Ge2 Sn1 Te1 Zr2 (Cmcm) by r2SCAN => total magnetic moment 0.00 μB/formula unit
Cs1 Ga1 Te2 (C2/c) by r2SCAN+rVV10 => net moment per formula unit 0.00 μB
As1 Ba1 Mn1 (P4/nmm) by HSEsol (remark: doubtful: it relaxed to a cell whose proportions differ from the given one's by over 8%; other calculations of this phase find no net moment) => magnetic moment 4.02 μB/formula unit
Cu1 In1 S4 Si1 (I-4) by r2SCAN => magnetic moment 0.00 μB per formula unit
As2 Ba9 Se6 (Cmcm) by r2SCAN => net magnetic moment 0.00 μB/formula unit
Co4 Rh1 (I4/m) by LDA => magnetic moment 6.99 μB/formula unit
Co1 Mg1 O3 (R-3) by r2SCAN (remark: other calculations of this phase find no net moment) => net moment 1.0 μB/formula unit
B3 Ni7 (P63mc) by PBE => magnetic moment per formula unit 0.00 μB